Simulation summary

Q: What does r²SCAN with HSE06 band edges give for MnSi₃ on an a-ZrO₂ substrate (remark: a learned potential made the glass; doubtful)?
A: The hole barrier is 3.939 eV.

Task: estimate the r²SCAN with HSE06 band edges result for crystalline Cu3Pt on amorphous ZrO2 with 7 O/nm² between them (remark: a learned potential made the glass; doubtful).
Answer: hole barrier 1.962 eV

Task: estimate the r²SCAN with hybrid band edges result for amorphous La2Si2O7 on 4H-SiC (remark: a learned potential made the glass).
Answer: hole barrier 1.87 eV

Q: What does r²SCAN with hybrid band edges give for a film of a-Lu₀.₇Mg₀.₃O₁.₃₅ on 4H-SiC (remark: a learned potential made the glass)?
A: The hole barrier is 2.531 eV.

Task: estimate the r²SCAN with hybrid band edges result for a film of a-Ca₀.₅La₀.₅O₁.₀₇N₀.₁₂ on 4H-SiC (remark: a learned potential made the glass).
Answer: hole barrier 0.857 eV

Q: What does r²SCAN with HSE06 band edges give for Pb3Cr on amorphous HfO2 (remark: a learned potential made the glass; doubtful)?
A: The hole barrier is 3.89 eV.

Q: What does r²SCAN with HSE06 band edges give for Al₃Y on an a-HfO₂ substrate (remark: a learned potential made the glass; doubtful)?
A: The hole barrier is 4.466 eV.

Task: estimate the r²SCAN with HSE06 band edges result for crystalline TiC on an a-HfSiO₄ substrate, interfacial oxygen 2 nm⁻² (remark: a learned potential made the glass; doubtful).
Answer: hole barrier 4.881 eV

Task: estimate the r²SCAN with HSE06 band edges result for crystalline WN on an a-ZrO₂ substrate, interfacial oxygen 7 nm⁻² (remark: a learned potential made the glass; doubtful).
Answer: hole barrier 2.943 eV

Task: estimate the r²SCAN with HSE06 band edges result for crystalline AlNb on an a-ZrO₂ substrate, interfacial oxygen 4.5 nm⁻² (remark: a learned potential made the glass; doubtful).
Answer: hole barrier 4.063 eV

Q: What does r²SCAN+rVV10 with HSE06 band edges give for a W₅Si₃(101) (I4/mcm)/BiVO₄(010) (Pbcn) stack (remark: this method failed a lab check: a barrier's change between two metals on one substrate)?
A: The hole barrier is 3.22 eV.

Task: estimate the r²SCAN with dielectric-dependent hybrid r²SCAN band edges result for a film of a-HfO₂ on GaN(0001) (remark: a learned potential made the glass; this method failed its lab check).
Answer: hole barrier 0.92 eV and photoemission threshold 5.37 eV
As measured, the interface of GaN with HfO2 has a valence band offset of 0.3 eV (in size).

Q: What does r²SCAN+rVV10 with HSE06 band edges give for a W(111) (Im3̄m)/SnS(100) (Pnma) stack (remark: this method failed a lab check: a barrier's change between two metals on one substrate)?
A: The hole barrier is 0.86 eV.

Task: estimate the r²SCAN with HSE06 band edges result for Al3Ir on amorphous Al2O3 (remark: a learned potential made the glass; doubtful).
Answer: hole barrier 4.654 eV

Task: estimate the r²SCAN with hybrid band edges result for amorphous Ti0.7Ga0.3O1.85 on 4H-SiC (remark: a learned potential made the glass).
Answer: hole barrier 2.087 eV

Task: estimate the r²SCAN with hybrid band edges result for amorphous Zr0.9Ga0.1O1.95 on GaN (remark: a learned potential made the glass).
Answer: hole barrier 1.063 eV

Q: What does r²SCAN with HSE06 band edges give for crystalline Ta₃Zr on an a-HfO₂ substrate, interfacial oxygen 7 nm⁻² (remark: a learned potential made the glass; doubtful)?
A: The hole barrier is 4.301 eV.

Task: estimate the r²SCAN with HSE06 band edges result for crystalline Zr₃AlC₄ on an a-ZrO₂ substrate, interfacial oxygen 7 nm⁻² (remark: a learned potential made the glass; doubtful).
Answer: hole barrier 3.663 eV

Task: estimate the r²SCAN with hybrid band edges result for a film of a-Ga₀.₆Pr₀.₄O₀.₉₁N₀.₃₉ on GaN (remark: a learned potential made the glass; 4f levels left out).
Answer: hole barrier 0.022 eV

Q: What does r²SCAN with HSE06 band edges give for crystalline Ti₃AlN₄ on an a-ZrO₂ substrate, interfacial oxygen 7 nm⁻² (remark: a learned potential made the glass; doubtful)?
A: The hole barrier is 2.907 eV.

Task: estimate the r²SCAN with HSE06 band edges result for AgTc on an a-ZrO₂ substrate (remark: a learned potential made the glass; doubtful).
Answer: hole barrier 3.85 eV

Task: estimate the r²SCAN+rVV10 with HSE06 band edges result for 1L-BiOBr/W(110) (remark: this method failed a lab check: a barrier's change between two contacts, against spectra).
Answer: hole barrier 3.656 eV

Task: estimate the r²SCAN with HSE06 band edges result for Fe₃Ni on an a-HfO₂ substrate (remark: a learned potential made the glass; doubtful).
Answer: hole barrier 3.692 eV

Task: estimate the r²SCAN with HSE06 band edges result for crystalline Zr₃TaN₄ on an a-ZrO₂ substrate (remark: a learned potential made the glass; doubtful).
Answer: hole barrier 4.34 eV